Calculated properties

| crystal | symmetry | theory | result |
|---|---|---|---|
| tetragonal Nb₁₄ZnSn | P4/mmm, no. 123 | DFT (r2SCAN) | d_NN(Nb–Nb) 2.80 Å; d_NN(Nb–Zn) 2.86 Å; d_NN(Nb–Sn) 2.93 Å |
| BaGd2PtO5 | P4/mbm | DFT (r2SCAN) | Gd-site μ_spin magnitude (incl. SOC) 6.81 μB |